DFT results

[r2SCAN with HSE06 band edges] pyrochlore Y2Ge2O7, N(O), Wyckoff site 48f, x = 0.42, y = 0.12, z = 0.12 (remark: further charges may be stable): zero-phonon line for electron capture in charge state 0 = 2.81 eV, Franck–Condon relaxation energy on electron trapping by the 0 charge state = 1.22 eV, average phonon energy for electron capture in charge state 0 = 59 meV, Huang–Rhys factor (lower bound) for electron capture in the 0 charge state = 20.8, luminescence peak if a centre of charge 0 captures an electron radiatively = 1.59 eV
[r²SCAN] Li5NBr2 (Immm): phonon cut-off frequency ν_max = 687 cm⁻¹, highest LO phonon frequency at Γ = 687 cm⁻¹, average phonon frequency = 291 cm⁻¹, Debye temperature from the first moment of the phonon density of states = 559 K, max. phononic bandgap width = 14 cm⁻¹, zero-point vibrational energy = 54.2 meV atom⁻¹
[r²SCAN] Al3Ni2Fe (P4/mmm, No. 123): R at λ = 450 nm = 38 %, R at λ = 550 nm = 52 %, R at λ = 633 nm = 53 %, R at λ = 650 nm = 53 %
[r2SCAN with HSE06 band edges] YCuTeS (P21/c), F on S's site: (+/0) CTL above the VBM = 1.12 eV, (+/0) CTL below the CBM = 0.01 eV
[r²SCAN] Hf2Au2O5 (Pmn21, No. 31): calculated density = 10.90 g cm⁻³, decomposition energy (negative if stable) = 88 meV atom⁻¹, cohesion energy = 6.23 eV per atom, density of states at the Fermi level = 0.17 per eV per atom
[HSE] VxMo1−xP4 (x = 0.5) (C2/c, No. 15), random alloy: calculated energy gap = 0.98 eV
[r²SCAN] MgAgAs-type SnAuEr: bulk/shear modulus ratio = 1.92, longitudinal wave velocity = 3.81 km s⁻¹, S-wave velocity V_S = 2.11 km s⁻¹, average sound velocity = 2.35 km s⁻¹, Debye characteristic temperature = 242 K, κ_L,min = 0.53 W/mK
[r2SCAN+D3(BJ)] GaAgMgBa (R3m, No. 160), P = 3 GPa: near-Fermi-level density of states (DOS, window half-width ≈ 0.2 eV) = 0.569 states/eV per atom, mean Fermi speed = 3.642 10⁵ m/s